Simulation summary

BaPbTi2O6 (#107), +2% biaxial strain in the (110) plane, other dimensions held by PBE -> static relative permittivity 47.2
YCuO3 (#167) by r2SCAN linear response, Monte Carlo -> Néel temperature from linear-response theory 754 K
LiNi3H4 (#221) by PBE -> electronic DOS in a window of about ±0.4 eV centered on the Fermi energy 0.346 states/eV per atom, arithmetic mean of the Voigt and Reuss shear moduli 69.55 GPa, isotropic Young's modulus in the Voigt–Reuss–Hill (VRH) scheme 181.3 GPa, highest Gamma-point phonon wavenumber of the calculated cell 1186 cm⁻¹, mixing energy relative to NiH and LiH in the Fm-3m structure -18.60 meV atom⁻¹, Voigt-Reuss-Hill Poisson ratio ν_VRH 0.303
ZrTiNb2N4 (#119) by PET-MAD-S 1.6 (machine-learned potential) -> lowest optical-branch frequency at the BZ center (negative for an imaginary mode) -142.2 cm⁻¹
In2GaAlAs4 (#111) by PBEsol -> Debye temperature ΘD from the average sound velocity 284.6 K
Bi2MgPtO6 (#14) by r²SCAN -> ρ_calc 9.68 g/cm³, decomposition energy (negative if stable) 20 meV atom⁻¹, cohesive energy Ec 4.34 eV atom⁻¹
AlCu (#51) by PBE -> electronic DOS in a window of about ±0.2 eV centered on the Fermi energy 0.196 states/eV per atom
vacancy-ordered double perovskite Rb2SnCl6, at 1.5 GPa by PBEsol -> lowest optical-branch frequency at the BZ center (negative for an imaginary mode) 36.46 cm⁻¹